| Crystal | Space group | Case | Theory | Remark | Result |
|---|---|---|---|---|---|
| amorphous Hf89Y11 oxide | - | - | r2SCAN+rVV10 | a learned potential made the glass | mass density 9.20 g/cm^3 |
| iridarsenite (IrAs2) | P21/c, #14 | T = 300 K | r2SCAN | - | single-grain lattice thermal conductivity κl (a axis, 100 nm grain) 12 W/m·K; κL along b in a single 100 nm grain 14 W/m·K; single-grain lattice thermal conductivity κl (c axis, 100 nm grain) 13 W/m·K |
| Ga2Ra3O5F2 | I4/mmm, #139 | - | r2SCAN | - | calculated band gap 1.67 eV |
| KBS3 | P21/c, #14 | - | r2SCAN shifted to the HSE06 gap | - | energy at which direct absorption first reaches 1 per micrometre 3.64 eV; calculated optical absorption onset relative to Eg 0.23 eV; direct optical absorption coefficient α at λ = 589 nm 0.00 per μm |
| Mg2RhAl3 | R-3m | - | r2SCAN | metallic, and in good metals electrons carry most of the heat | electronic contribution to the thermal conductivity at 300 K (Wiedemann–Franz law) 54 W/m·K; ratio of bulk to shear moduli (K/G) 1.48; longitudinal elastic wave velocity (vl) 7.04 km s⁻¹; transverse sound velocity 4.20 km s⁻¹; vm 4.65 km s⁻¹; θ_Debye 542 K; κL,min 1.3 W/m·K |
| Li2La3AmSb2O12 | P1 | - | r2SCAN | - | V/N 12.8 Å3/atom |
| Bi2PrLi3 | P-3m1, #164 | - | r2SCAN | metallic, and in good metals electrons carry most of the heat | ratio of bulk to shear moduli (K/G) 1.32; longitudinal elastic wave velocity (vl) 3.47 km s⁻¹; transverse sound velocity 2.13 km s⁻¹; vm 2.35 km s⁻¹; θ_Debye 242 K; κL,min 0.52 W/m·K |
| CoEr3Si3 | C2/m, #12 | - | r2SCAN | - | average atomic basin volume of erbium from Bader analysis 16.5 Å3; average atomic basin volume of cobalt from Bader analysis 15.5 Å3; average atomic basin volume of silicon from Bader analysis 22.6 Å3 |
| AlHg2KSe4 | I222, #23 | - | r2SCAN+SOC | - | energy separation of the spin-split valence bands 30 meV; linear-in-k valence-band spin-splitting parameter 0.30 eV Å; spin splitting ΔCB 0.00 meV; spin-splitting strength α in the conduction band 0.09 eV Å |
| PdY4Te2Se | P2/m, #10 | - | r2SCAN+rVV10 | - | orbital-resolved DOS at EF for Y 4d (eV⁻¹ per Y atom) 0.83; orbital-resolved DOS at EF for Pd 4d (eV⁻¹ per Pd atom) 0.10; orbital-resolved DOS at EF for Te 5s (eV⁻¹ per Te atom) 0.006; orbital-resolved DOS at EF for Te 5p (eV⁻¹ per Te atom) 0.11; orbital-resolved DOS at EF for Se 4p (eV⁻¹ per Se atom) 0.051 |
| KRbCO3 | C2/c, #15 | - | r2SCAN shifted to the HSE06 gap | - | n(589 nm) at 23° from c 1.48; refractive index at 589 nm for light polarized along b 1.60; 589 nm refractive index along an indicatrix axis inclined at 16° to a 1.60 |
| Sr2SI2 | R-3m, #166 | - | r2SCAN+rVV10 | - | m* of holes parallel to the (001) plane 1.5 m_0; mh* along c 1.1 m_0 |
| VBiBa2O6 | Cmc21, #36 | - | r2SCAN shifted to the HSE06 gap | - | refractive index along the a axis at 589 nm 2.01; refractive index at 589 nm for light polarized along b 1.94; real part of the refractive index for E ∥ c at 589 nm 2.07 |
| Al3Zn4 | P-1, #2 | - | r2SCAN | - | C44 48.5 GPa; C55 17.9 GPa; C66 15.2 GPa; C14 1.0 GPa; C15 2.2 GPa; C16 -2.8 GPa |
| bcc K(100)/cubic Ge(100) interface, coincidence cell 3 | - | - | r2SCAN+rVV10 | this method failed a lab check: work of separation | work of separation per unit area 1.42 J/m² |
| AlGaN2 | Pmc21, #26 | N interstitial | r2SCAN with HSE06 band edges | further charges may be stable | ZPL (h⁺ capture at q = 0) 2.31 eV; Franck–Condon shift for hole capture at charge 0 1.45 eV; mean phonon energy ħω for hole capture at q = 0 68 meV; Huang–Rhys factor S (lower bound, hole capture, q = 0) 21.2; ΔEb (classical, nonradiative hole capture, q = 0) 0.13 eV; photoluminescence peak energy for radiative recombination of a valence-band hole with the defect in charge state 0 0.87 eV |